Simulation summary

- fcc Hg (Fm-3m): r2SCAN net moment 0.00 μB per atom
- GdSbO<sub>4</sub> (P2/c): PBEsol net moment 1.17 μB per atom